Calculations on Zr5Sb3P (#193) with r²SCAN yield a mean net atomic charge of Zr from Bader analysis of 1.26 e, a mean net atomic charge of Sb from Bader analysis of -1.56 e and a mean net atomic charge of P from Bader analysis of -1.62 e.
With r²SCAN, we obtain for SnSi2S6 (#15) a mean net atomic charge of Sn from Bader analysis of 1.61 e, a mean net atomic charge of Si from Bader analysis of 2.68 e and a mean net atomic charge of S from Bader analysis of -1.16 e.
Calculations on SrCa2AlO (#123) with r²SCAN yield a mean net atomic charge of Sr from Bader analysis of 1.27 e, a mean net atomic charge of Ca from Bader analysis of 1.33 e, a mean net atomic charge of Al from Bader analysis of -2.36 e and a mean net atomic charge of O from Bader analysis of -1.57 e.
Calculations on ZrTiO4 (#109) with r²SCAN yield a mean net atomic charge of Zr from Bader analysis of 2.70 e, a mean net atomic charge of Ti from Bader analysis of 2.38 e and a mean net atomic charge of O from Bader analysis of -1.27 e.
With r²SCAN, we obtain for Ti2TaMo2 (#166) a mean net atomic charge of Ti from Bader analysis of 1.10 e, a mean net atomic charge of Ta from Bader analysis of 0.03 e and a mean net atomic charge of Mo from Bader analysis of -1.12 e.
Calculations on Co4Ni8Rh (C2/m) with r²SCAN yield a mean net atomic charge of Co from Bader analysis of 0.21 e, a mean net atomic charge of Ni from Bader analysis of -0.06 e and a mean net atomic charge of Rh from Bader analysis of -0.38 e.
With r2SCAN+rVV10, we obtain for Sr3Zn2Bi4 (#12) a mean net atomic charge of Sr from Bader analysis of 1.38 e, a mean net atomic charge of Zn from Bader analysis of 0.08 e and a mean net atomic charge of Bi from Bader analysis of -1.08 e.
Calculations on Pd6CuSb2 (C2/m) with r²SCAN yield a mean net atomic charge of Pd from Bader analysis of -0.24 e, a mean net atomic charge of Cu from Bader analysis of 0.26 e and a mean net atomic charge of Sb from Bader analysis of 0.59 e.
With r2SCAN+rVV10, we obtain for C17H13F3N2O3S (#2) a mean net atomic charge of C from Bader analysis of 0.22 e, a mean net atomic charge of O from Bader analysis of -1.40 e, a mean net atomic charge of N from Bader analysis of -1.27 e, a mean net atomic charge of S from Bader analysis of 3.52 e and a mean net atomic charge of F from Bader analysis of -0.68 e.
With r²SCAN, we obtain for LiPtBe4 (#216) a mean net atomic charge of Li from Bader analysis of 0.84 e, a mean net atomic charge of Pt from Bader analysis of -3.45 e and a mean net atomic charge of Be from Bader analysis of 1.45 e.
With r2SCAN+U, we obtain for CuOsF6 (#163) a mean net atomic charge of Cu from Bader analysis of 1.06 e, a mean net atomic charge of Os from Bader analysis of 2.66 e and a mean net atomic charge of F from Bader analysis of -0.62 e.
Calculations on ilmenite-type CdSnO3 with r²SCAN yield a mean net atomic charge of Cd from Bader analysis of 1.34 e, a mean net atomic charge of Sn from Bader analysis of 2.53 e and a mean net atomic charge of O from Bader analysis of -1.29 e.
Calculations on CaYPdAu (#216) with r²SCAN yield a mean net atomic charge of Ca from Bader analysis of 1.35 e, a mean net atomic charge of Y from Bader analysis of 1.69 e, a mean net atomic charge of Pd from Bader analysis of -1.44 e and a mean net atomic charge of Au from Bader analysis of -1.60 e.
With r2SCAN+rVV10, we obtain for K3Ag3As2 (#166) a mean net atomic charge of K from Bader analysis of 0.77 e, a mean net atomic charge of Ag from Bader analysis of -0.14 e and a mean net atomic charge of As from Bader analysis of -0.95 e.
Calculations on MgCd2ZnSe4 (I-4) with r2SCAN+rVV10 yield a mean net atomic charge of Mg from Bader analysis of 1.64 e, a mean net atomic charge of Cd from Bader analysis of 0.81 e, a mean net atomic charge of Zn from Bader analysis of 0.84 e and a mean net atomic charge of Se from Bader analysis of -1.03 e.
Calculations on LiPaCSe (R-3m) with r²SCAN yield a mean net atomic charge of Li from Bader analysis of 0.87 e, a mean net atomic charge of Pa from Bader analysis of 2.21 e, a mean net atomic charge of C from Bader analysis of -1.65 e and a mean net atomic charge of Se from Bader analysis of -1.43 e.
Calculations on CsYCdSe3 (Cmcm) with r2SCAN+rVV10 yield a mean net atomic charge of Cs from Bader analysis of 0.81 e, a mean net atomic charge of Y from Bader analysis of 1.98 e, a mean net atomic charge of Cd from Bader analysis of 0.65 e and a mean net atomic charge of Se from Bader analysis of -1.15 e.
With r²SCAN, we obtain for Li2B3O4F3 (#19) a mean net atomic charge of Li from Bader analysis of 0.91 e, a mean net atomic charge of B from Bader analysis of 2.46 e, a mean net atomic charge of O from Bader analysis of -1.65 e and a mean net atomic charge of F from Bader analysis of -0.87 e.
Calculations on Ta4W3 (#8) with r²SCAN yield a mean net atomic charge of Ta from Bader analysis of 0.42 e and a mean net atomic charge of W from Bader analysis of -0.56 e.
Calculations on Ba2Cu4SnSb3 (#115) with r²SCAN yield a mean net atomic charge of Ba from Bader analysis of 1.26 e, a mean net atomic charge of Cu from Bader analysis of -0.13 e, a mean net atomic charge of Sn from Bader analysis of -0.09 e and a mean net atomic charge of Sb from Bader analysis of -0.63 e.
With r²SCAN, we obtain for SrCoGa3 (#194) a mean net atomic charge of Sr from Bader analysis of 1.28 e, a mean net atomic charge of Co from Bader analysis of -0.60 e and a mean net atomic charge of Ga from Bader analysis of -0.23 e.
With r²SCAN, we obtain for Cs2PbTa6Cl18 (#148) a mean net atomic charge of Cs from Bader analysis of 0.89 e, a mean net atomic charge of Pb from Bader analysis of 1.38 e, a mean net atomic charge of Ta from Bader analysis of 1.44 e and a mean net atomic charge of Cl from Bader analysis of -0.65 e.
Calculations on Ca3PtAu3 (C2/m) with r²SCAN yield a mean net atomic charge of Ca from Bader analysis of 1.42 e, a mean net atomic charge of Pt from Bader analysis of -1.07 e and a mean net atomic charge of Au from Bader analysis of -1.07 e.
With r2SCAN+rVV10, we obtain for Rb2PbRhCl8 (#2) a mean net atomic charge of Rb from Bader analysis of 0.87 e, a mean net atomic charge of Pb from Bader analysis of 1.45 e, a mean net atomic charge of Rh from Bader analysis of 1.06 e and a mean net atomic charge of Cl from Bader analysis of -0.53 e.
Calculations on La5Cu2Al (#140) with r²SCAN yield a mean net atomic charge of La from Bader analysis of 0.88 e, a mean net atomic charge of Cu from Bader analysis of -1.36 e and a mean net atomic charge of Al from Bader analysis of -1.69 e.
Calculations on LiTl2CrBr6 (#14) with r2SCAN+U+rVV10 yield a mean net atomic charge of Li from Bader analysis of 0.91 e, a mean net atomic charge of Tl from Bader analysis of 0.72 e, a mean net atomic charge of Cr from Bader analysis of 1.51 e and a mean net atomic charge of Br from Bader analysis of -0.65 e.
Calculations on TaAuAl2 (#123) with r²SCAN yield a mean net atomic charge of Ta from Bader analysis of 0.01 e, a mean net atomic charge of Au from Bader analysis of -2.09 e and a mean net atomic charge of Al from Bader analysis of 1.04 e.
With r2SCAN+U, we obtain for K4CuZn3F12 (#139) a mean net atomic charge of K from Bader analysis of 0.90 e, a mean net atomic charge of Cu from Bader analysis of 1.45 e, a mean net atomic charge of Zn from Bader analysis of 1.52 e and a mean net atomic charge of F from Bader analysis of -0.80 e.
With r²SCAN, we obtain for CuInHfSe3 (P21/m) a mean net atomic charge of Cu from Bader analysis of 0.32 e, a mean net atomic charge of In from Bader analysis of 0.69 e, a mean net atomic charge of Hf from Bader analysis of 2.06 e and a mean net atomic charge of Se from Bader analysis of -1.02 e.
Calculations on Zr4Ir3 (#166) with r²SCAN yield a mean net atomic charge of Zr from Bader analysis of 1.61 e and a mean net atomic charge of Ir from Bader analysis of -2.15 e.
With r2SCAN+U, we obtain for CoP3O9 (#2) a mean net atomic charge of Co from Bader analysis of 1.90 e, a mean net atomic charge of P from Bader analysis of 3.88 e and a mean net atomic charge of O from Bader analysis of -1.51 e.
With r²SCAN, we obtain for hexagonal BaTiO3 (#194) a mean net atomic charge of Ba from Bader analysis of 1.59 e, a mean net atomic charge of Ti from Bader analysis of 2.31 e and a mean net atomic charge of O from Bader analysis of -1.30 e.